Simulation summary

Q: What does DFT (r2SCAN) give for AlAu2Ca2Mg3 (Cm)?
A: The energy above hull is 17 meV/atom, the cohesive energy is 3.01 eV/atom, the states at Fermi level is 0.49 per eV per atom, the unenhanced Sommerfeld coefficient is 9.36 mJ/(mol K²), the density is 5.21 g/cm³ and the formation energy with spin-orbit coupling is -0.563 eV/atom.

Task: estimate the DFT (r2SCAN) result for Ca3Rh2Si4 (C2/m).
Answer: energy above hull 88 meV/atom, cohesive energy 4.74 eV/atom, states at Fermi level 0.40 per eV per atom, unenhanced Sommerfeld coefficient 8.46 mJ/(mol K²) and density 4.13 g/cm³